Calculated properties

Compound & Symmetry & Theory & Result \\
\hline
GaIn$_{4}$P$_{5}$ & I$\bar{4}$, #82 & PBEsol0+SOC & volume of the unit cell (20 atoms) 476.5 Å³ \\
PtBa$_{2}$Se & P4/mmm, #123 & TM & volume of the unit cell (Z = 1) 135.9 Å³ \\
Ru$_{2}$Nb$_{3}$Ta$_{3}$C$_{4}$ & P$\bar{3}$m1, #164 & MACE-MPA-0 (machine-learned potential) & cell volume V 158.0 Å³; number of formula units Z 1 \\
Sr-åkermanite (MgSr$_{2}$Si$_{2}$O$_{7}$) & - & r²SCAN0 & volume of the unit cell (Z = 2) 327.1 Å³; volume per atom 13.63 Å³ \\
LaRh4In4 & P4/nmm & r2SCAN & cell volume (18 atoms) 351.7 Å³; volume per atom 19.54 Å³ \\
AlSn$_{2}$ & I4/mmm, #139 & LDA & cell volume V 137.2 Å³; number of atoms in the cell 6 \\
W$_{2}$Ti$_{3}$ & R$\bar{3}$m, #166 & PBEsol & conventional cell volume (hexagonal axes, 15 atoms) 238.5 Å³ \\
Mg2GeO4 & Fd-3m & r2SCAN & unit cell volume 559.8 Å³; number of atoms in the cell 56; volume per atom 9.997 Å³ \\
HgHfS$_{2}$ & R$\bar{3}$m, #166 & PBEsol & conventional cell volume (hexagonal axes, 12 atoms) 305.1 Å³ \\
CsPaSe2 & P21/m & r²SCAN+rVV10 & conventional cell volume 256.9 Å³; number of atoms in the cell 8 \\
CuRhAg$_{2}$ & P4mm, #99 & r2SCAN & conventional cell volume (4 atoms) 59.79 Å³; volume per atom 14.95 Å³ \\
SnAgBa & P6$_{3}$/mmc, #194 & SOGGA & volume of the unit cell 185.2 Å³; number of atoms in the cell 6 \\
Y3HfSb5 & P63/mcm & r²SCAN+rVV10 & unit cell volume (18 atoms) 462.6 Å³ \\
Y2CuAl & P4/mmm & LDA & unit cell volume (4 atoms) 82.90 Å³; volume per atom 20.73 Å³ \\
cubic pyrochlore Ta$_{2}$Pb$_{2}$O$_{7}$ & - & PBE & cell volume V (Z = 8) 1266 Å³ \\
Sc$_{2}$ZnO$_{4}$ spinel & - & r2SCAN & cell volume V (Z = 8) 664.7 Å³ \\
InBi$_{2}$PSe$_{3}$ & P3m1, #156 & rev-vdW-DF2 & unit cell volume (Z = 1) 198.1 Å³ \\
NbScSe$_{2}$Te$_{2}$ & P$\bar{6}$m2, #187 & rev-vdW-DF2 & unit cell volume (Z = 1) 154.2 Å³; volume per atom 25.70 Å³ \\
Zn2CoV2O8 & Cmce & r²SCAN+U & cell volume V 575.6 Å³; number of atoms in the cell 52 \\
Bi4S3Te3 & C2/m & rVV10 & unit cell volume 646.3 Å³; number of formula units Z 2 \\
Zn5S3Te2 & R3m & PBEsol & conventional cell volume (hexagonal axes) 675.9 Å³; number of formula units Z 3 \\
Mg2NiGa & F-43m & r2SCAN & unit-cell volume 242.1 Å³; number of atoms in the cell 16 \\
anorpiment (As$_{2}$S$_{3}$) & - & r²SCAN+rVV10 & cell volume V (Z = 4) 493.8 Å³ \\
HgCdMg$_{2}$Te$_{4}$ & Cm, #8 & PET-OMat-S (machine-learned potential) & cell volume 568.3 Å³; number of atoms in the cell 16 \\